Simulation summary

Task: estimate the PBE+U result for CaFe2As2O8 [P1] (remark: another spin order may be lower).
Answer: total spin moment 8.00 μB per formula unit

Q: What does DFT (r2SCAN) give for Mn14FeGa [Cmmm]?
A: The total spin moment is 7.85 μB per formula unit.

Q: What does DFT (PBEsol) give for NaLi3NpO5 [Cm] (remark: another spin order may be lower)?
A: The total spin moment is 1.0 μB per formula unit.

Task: estimate the r2SCAN+rVV10 result for trigonal Cs3I2Cl [P-3m1].
Answer: total spin moment 0.00 μB per formula unit

Q: What does r2SCAN+U give for CoTiAs2O6 [P42/n]?
A: The total spin moment is 0.00 μB per formula unit.

Q: What does WC give for tetragonal Fe4Co3PtNi2 [P4mm] (remark: another spin order may be lower)?
A: The total spin moment is 18.05 μB per formula unit.

Task: estimate the DFT-LDA result for tetragonal CeRuAsO [P4/nmm].
Answer: total spin moment 0.57 μB per formula unit

Task: estimate the DFT (r2SCAN) result for monoclinic SiOS [Pm].
Answer: total spin moment 0.00 μB per formula unit

Task: estimate the rMS-RPBEl result for rhombohedral AlCoF6 [R-3] (remark: another spin order may be lower).
Answer: total spin moment 4.0 μB per formula unit

Q: What does DFT (r2SCAN) give for rhombohedral Ni6Zn5Sb2 [R-3m]?
A: The total spin moment is 0.00 μB per formula unit.

Task: estimate the rev-vdW-DF2 result for trigonal InSiS3 [P-31m].
Answer: total spin moment 0.00 μB per formula unit

Task: estimate the r2SCAN+D4 result for monoclinic S4I [P21].
Answer: total spin moment 0.00 μB per formula unit

Q: What does DFT (r2SCAN) give for orthorhombic LiBa2UO4N [Cmme]?
A: The total spin moment is 0.00 μB per formula unit.

Task: estimate the r2SCAN+rVV10 result for CaCoB [P4/nmm].
Answer: total spin moment 0.00 μB per formula unit

Q: What does r2SCAN+rVV10 give for triclinic MgNbO4 [P-1]?
A: The total spin moment is 0.00 μB per formula unit.

Q: What does DFT-LDA give for orthorhombic CuGeO3 [Pmma]?
A: The total spin moment is 0.43 μB per formula unit.